When a neutral Ru-site vacancy (V_Ru) in RuIn3 in P42/mnm (Ru-rich) is calculated with r2SCAN meta-GGA, the unrelaxed formation energy is 2.37 eV and the change of net moment is 0.0 μB.
When a neutral Pt-site vacancy (V_Pt) in BiPtSe in P213 (Pt-rich) is calculated with r2SCAN meta-GGA, the unrelaxed formation energy is 0.72 eV and the change of net moment is 0.0 μB.
We ran r2SCAN meta-GGA on a neutral Al vacancy in Sr4AlTaO8 in Cmmm (Al-rich) and found that its unrelaxed formation energy is 13.94 eV and its change of net moment is 3 μB.
We ran r2SCAN meta-GGA on a neutral Co-site vacancy (V_Co) in CsCl-type TiCo (Co-rich) and found that its unrelaxed formation energy is 2.20 eV and its change of net moment is -3.2 μB.
We ran r2SCAN meta-GGA on a neutral Nb vacancy in cubic perovskite SrNbO3 in Pm-3m (Nb-rich) and found that its unrelaxed formation energy is 5.73 eV and its change of net moment is 0.0 μB.
When a neutral Y-site vacancy (V_Y) in YZnAl in P63/mmc (Y-rich) is calculated with r2SCAN meta-GGA, the unrelaxed formation energy is 3.51 eV.
We ran r2SCAN meta-GGA on a neutral O-site vacancy (V_O) in Ca2MgO3 in P-3m1 (Wyckoff position 2d (1/3, 2/3, 0.85), O-rich conditions) and found that its unrelaxed formation energy is 7.21 eV and its change of net moment is 0.0 μB.
We ran r²SCAN+rVV10 on a neutral In vacancy in In4AsP3 in P-43m (In-rich) and found that its unrelaxed formation energy is 4.79 eV.
We ran r2SCAN meta-GGA on a neutral Ga-site vacancy (V_Ga) in MgGa in I41/a (Ga-rich) and found that its unrelaxed formation energy is 1.14 eV.
We ran r2SCAN meta-GGA on a neutral Mn-site vacancy (V_Mn) in TiMnGe in P-62m (Mn-rich) and found that its unrelaxed formation energy is 1.80 eV and its change of net moment is -4.6 μB.
We ran r2SCAN meta-GGA on a neutral Zn-site vacancy (V_Zn) in garnet-type Ca3Zn3Te2O12 (Zn-rich) and found that its unrelaxed formation energy is 7.15 eV and its change of net moment is 2 μB.
We ran r2SCAN meta-GGA on a neutral Dy-site vacancy (V_Dy) in NaCl-type dysprosium arsenide (Dy-rich) and found that its unrelaxed formation energy is 6.98 eV.